DFT results

amorphous hafnium zirconium yttrium oxide (Zr/(Hf+Zr+Y) = 0.18, Y/(Hf+Zr+Y) = 0.06) | r2SCAN+rVV10 (remark: a learned potential made the glass) | density 8.562 g/cm³ | Young's modulus 150.740 GPa | mean coordination of the cations 6.403 | mean bond length 2.121 Å | formation energy -3.723 eV/atom
LuCu4In in F-43m, No. 216 | r²SCAN | density 10.07 g/cm³ | energy above competing phases -60 meV/atom | cohesive energy 4.03 eV/atom | states at Fermi level 0.09 per eV per atom